According to DFT (r2SCAN), CrPd9Al2 (P4/mmm, no. 123) has a conventional cell volume of 175.1 Å³ and a number of formula units Z of 1.

According to PBE+D3(BJ), Ga5Al3Te8 (P3m1) has a conventional cell volume (16 atoms) of 480.6 Å³ and a volume per atom of 30.04 Å³.

At the DFT-PBEsol level, tetragonal BaPbO3 (I4/mcm) shows a conventional cell volume (Z = 4) of 313.0 Å³.

At the r²SCAN+rVV10 level, ScZnInO4 (R3m, no. 160) shows a conventional cell volume (hexagonal axes, 21 atoms) of 262.5 Å³.

At the r²SCAN+rVV10 level, La5BiSe4 (Immm, no. 71) shows a conventional cell volume (Z = 2) of 595.2 Å³.

According to hybrid DFT (HSE06), ScInTe2 (Cm, no. 8) has a conventional cell volume of 249.3 Å³ and a number of atoms in the cell of 8.

At the r²SCAN+rVV10 level, CaLaAgSe3 (P21/m) shows a conventional cell volume (12 atoms) of 319.7 Å³ and a volume per atom of 26.64 Å³.

At the DFT-PBEsol level, RuNiSi4 (P4/mmm, no. 123) shows a conventional cell volume of 83.61 Å³ and a number of atoms in the cell of 6.

According to PET-OMAD-S (machine-learned potential), Cd4HgSe2Te3 (R3m) has a conventional cell volume (hexagonal axes) of 954.8 Å³ and a number of formula units Z of 3.

At the hybrid DFT (HSE06) level, UGeO4 (I41/amd, no. 141) shows a conventional cell volume of 325.9 Å³ and a number of atoms in the cell of 24.

According to DFT (r2SCAN), Sc3C2 (R-3c, no. 167) has a conventional cell volume (hexagonal axes) of 457.3 Å³ and a number of atoms in the cell of 30.

At the DFT (r2SCAN) level, AgZnTaO4 (I-4, no. 82) shows a conventional cell volume (14 atoms) of 231.9 Å³.

At the r²SCAN+rVV10 level, RbMgAlF6 (Imma, no. 74) shows a conventional cell volume of 487.8 Å³ and a number of atoms in the cell of 36.

According to PET-MAD-S 1.6 (machine-learned potential), Mg3Sb2 (magnesium antimonide) (C2/m, no. 12) has a conventional cell volume of 261.0 Å³, a number of formula units Z of 2 and a volume per atom of 26.10 Å³.

According to DFT-PBEsol, CrO (P42/mmc) (remark: not the ground state) has a conventional cell volume of 44.88 Å³ and a number of formula units Z of 2.

At the DFT (r2SCAN) level, NaLiAuIn (F-43m) shows a conventional cell volume (Z = 4) of 305.6 Å³.

According to hybrid DFT (HSE06), Nb5VAl2 (I4/mmm) has a conventional cell volume of 267.6 Å³, a number of formula units Z of 2 and a volume per atom of 16.73 Å³.

At the DFT-PBEsol level, Ca2PdO3 (Immm, no. 71) shows a conventional cell volume (Z = 2) of 155.2 Å³.

According to r²SCAN+rVV10, CsBeSbTe3 (P21/m, no. 11) has a conventional cell volume (Z = 2) of 433.2 Å³.

According to DFT-PBE, HfSiO4 (hafnium silicate) (P-4m2, no. 115) has a conventional cell volume (Z = 1) of 62.28 Å³.

At the PBEsol+D3(BJ) level, MgZnSn2P3Sb (P1) shows a conventional cell volume of 197.0 Å³ and a number of formula units Z of 1.

At the PET-OMAD-S (machine-learned potential) level, PbGa9 (C2, no. 5) shows a conventional cell volume (20 atoms) of 387.9 Å³.

At the r²SCAN+rVV10 level, LiInI4 (lithium tetraiodoindate) (P21/c, no. 14) shows a conventional cell volume (24 atoms) of 907.0 Å³.

According to DFT-PBEsol, YTiGe (I4/mmm, no. 139) has a conventional cell volume of 244.1 Å³ and a number of formula units Z of 4.